First-principles data

We ran hybrid DFT (HSE06) on MgO (F-43m) and found that its unit cell volume is 95.12 Å³ and its number of atoms in the cell is 8.